First-principles data

* Y5Sn3 (P63/mcm): DFT (r2SCAN) ρ 5.80 g/cm³, decomposition energy ΔE_d (compound minus competing phases) -84 meV atom⁻¹, energy of cohesion 4.66 eV per atom, total density of states (TDOS) at E_F 0.51 per eV per atom
* magnesium antimonide (MgSb) (Pbca, no. 61): r2SCAN+rVV10 electron DOS mass m_de 1.4 m_e, conduction-band effective DOS at 300 K 4.2e+19 cm^-3, energy separation to the next conduction band 0.18 eV, effective mass of holes 0.57 m_e, hole DOS mass m_dh 1.1 m_e, effective density of states in the valence band at 300 K 3e+19 cm^-3